First-principles data

InTi4N3 (R-3m)
functional: r²SCAN
total magnetic moment: 0.00 μB per formula unit

iron cobalt aluminum germanide Fe2Co4AlGe (P4/mmm, No. 123)
functional: r²SCAN
total magnetization per formula unit: 11.00 μ_B